According to HISS, CuTa5 (Cmmm, #65) has an atomic volume of 17.1 Å³/atom.
According to DFT (r2SCAN), SnMg7 (I4/mmm, #139) has an atomic volume of 22.5 Å³/atom.
According to PET-OMat-S (machine-learned potential), AlZr3B (Pm-3m, #221) has an atomic volume of 19.6 Å³/atom.
According to r²SCAN+rVV10, C13H11ClO3S (P-1) has an atomic volume of 10.4 Å³/atom.